Simulation summary

r2SCAN+rVV10 run on BaY2Se3 (P-3m1, No. 164) finished: shear modulus = 35 GPa, Young's modulus = 90 GPa
r2SCAN+U run on Sc2Cr2O7 (C2/m, No. 12) finished: shear modulus = 55.8 GPa, Young's modulus = 150 GPa, Poisson ratio = 0.34, density = 3.69 g/cm³, hydrostatic bulk modulus = 154 GPa, universal anisotropy index = 0.77
r²SCAN run on Ti2WSi6 (P6_222, No. 180) finished: shear modulus = 154 GPa, Young's modulus = 360 GPa
r2SCAN+rVV10 run on La4GeAsTe2 (P2/m, No. 10) finished: shear modulus = 36.0 GPa, Young's modulus = 90.5 GPa, Poisson ratio = 0.26, density = 6.22 g/cm³, hydrostatic bulk modulus = 62.3 GPa, universal anisotropy index = 1.4
r²SCAN run on SrLa5 (P4/mmm, No. 123) finished: shear modulus = 14.5 GPa, Young's modulus = 35.0 GPa, Poisson ratio = 0.20, density = 5.25 g/cm³, hydrostatic bulk modulus = 19.6 GPa, universal anisotropy index = 0.70
r²SCAN run on TbPO4 (P21/c) finished: shear modulus = 68.6 GPa, Young's modulus = 177 GPa, Poisson ratio = 0.29, density = 6.16 g/cm³, hydrostatic bulk modulus = 138 GPa, universal anisotropy index = 0.32
r²SCAN run on BaRuIrO6 (P312, No. 149) finished: shear modulus = 35.7 GPa, Young's modulus = 95.4 GPa, Poisson ratio = 0.34, density = 6.46 g/cm³, hydrostatic bulk modulus = 85.5 GPa, universal anisotropy index = 1.4
r²SCAN run on Co13Ni3 (Amm2, No. 38) finished: shear modulus = 100 GPa, Young's modulus = 261 GPa
r²SCAN run on Sc2Pt3Zn2 (C2/m, No. 12) finished: shear modulus = 39.2 GPa, Young's modulus = 106 GPa, Poisson ratio = 0.35, density = 11.4 g/cm³, hydrostatic bulk modulus = 112 GPa, universal anisotropy index = 1.7
r²SCAN run on MgZrAu2Ga2 (P-6m2, No. 187) finished: shear modulus = 40.1 GPa, Young's modulus = 107 GPa, Poisson ratio = 0.33, density = 9.89 g/cm³, hydrostatic bulk modulus = 102 GPa, universal anisotropy index = 1.3
r²SCAN run on Ru2OF5 (P3_121, No. 152) finished: shear modulus = 41.1 GPa, Young's modulus = 99.8 GPa, Poisson ratio = 0.21, density = 5.38 g/cm³, hydrostatic bulk modulus = 54.7 GPa, universal anisotropy index = 3.2
r2SCAN+rVV10 run on Ba3OTe2 (Pnma, No. 62) finished: shear modulus = 18 GPa, Young's modulus = 45 GPa